Simulation summary

Crystal & Symmetry & Theory & Remark & Result \\
\hline
PtCo$_3$ & Cmmm & LDA & - & magnetic moment 5.34 μB/formula unit \\
Mn$_2$Se$_3$ & R$\bar{3}$ & r²SCAN & - & net magnetic moment 0.00 μB per formula unit \\
Sc3Co3Ga8 & Immm & r²SCAN & - & net moment per formula unit 0.00 μB \\
NbPt₆V & P4/mmm, no. 123 & GGA-PBEsol & - & total magnetic moment 2.16 μB per formula unit \\
CrRhO$_4$ & I4$_1$md & r2SCAN+U & - & magnetic moment 1.00 μB/formula unit \\
Ti$_4$O$_7$ & P$\bar{1}$ & PBE0 & - & magnetic moment 1.00 μB per formula unit \\
DyCuSb2 & P4/nmm & LDA+U & other calculations of this phase find no net moment & magnetic moment 5.01 μB per formula unit \\
Mo$_2$Co$_3$Rh$_3$ & Amm2 & r²SCAN & - & total spin moment 0.00 μB per formula unit \\